Task: estimate the MACE-MPA-0 (machine-learned potential) result for monoclinic SiP2O7 (space group P21/c).
Answer: conventional cell volume (20 atoms) 195.3 Å³

Q: What does LAK give for orthorhombic NbTaRuCo5 (space group Pmm2)?
A: The conventional cell volume (Z = 1) is 102.6 Å³ and the volume per atom is 12.82 Å³.

Q: What does r2SCAN+rVV10 give for orthorhombic Sr5Sn2P6 (space group Pbam)?
A: The conventional cell volume (Z = 2) is 695.2 Å³ and the volume per atom is 26.74 Å³.

Q: What does PET-OMat-S (machine-learned potential) give for hexagonal Ni2In (space group P63/mmc)?
A: The conventional cell volume (6 atoms) is 84.06 Å³.

Task: estimate the r²SCAN result for hexagonal Sc3Al4Si2 (space group P-62m).
Answer: conventional cell volume (Z = 1) 157.7 Å³

Task: estimate the PBE result for tetragonal TmFeNiSi3 (space group I4/mmm).
Answer: conventional cell volume (24 atoms) 358.6 Å³

Task: estimate the r²SCAN result for orthorhombic Sr3SiO (space group Pnma).
Answer: conventional cell volume 512.8 Å³, number of atoms in the cell 20 and volume per atom 25.64 Å³

Task: estimate the LDA result for tetragonal PbZnSSe (space group P4/mmm).
Answer: conventional cell volume (4 atoms) 85.90 Å³

Q: What does r2SCAN+rVV10 give for orthorhombic Cs11RbO3 (space group Pmn21)?
A: The conventional cell volume (Z = 2) is 2075 Å³.

Q: What does PBEsol give for cubic CoCuAl (space group F-43m)?
A: The conventional cell volume is 164.1 Å³, the number of formula units Z is 4 and the volume per atom is 13.67 Å³.

Task: estimate the r²SCAN result for monoclinic Sr4PdAg (space group C2/c).
Answer: conventional cell volume (Z = 4) 889.0 Å³

Task: estimate the PET-OMat-S (machine-learned potential) result for Ba2CoWO6 (space group Fm-3m).
Answer: conventional cell volume (Z = 4) 557.6 Å³

Task: estimate the HISS result for ZnSnSb2 (space group I-42d).
Answer: conventional cell volume (16 atoms) 497.8 Å³ and volume per atom 31.11 Å³

Task: estimate the HSE06 result for CuAu-ordered InAlAs2 (space group P-4m2).
Answer: conventional cell volume 102.0 Å³ and number of formula units Z 1

Q: What does GAM give for rhombohedral Ta2GaC (space group R3m)?
A: The conventional cell volume (hexagonal axes, 12 atoms) is 168.3 Å³.

Q: What does r2SCAN+U give for tetragonal Rb2NaVOF5 (space group I4mm)?
A: The conventional cell volume (Z = 2) is 298.2 Å³.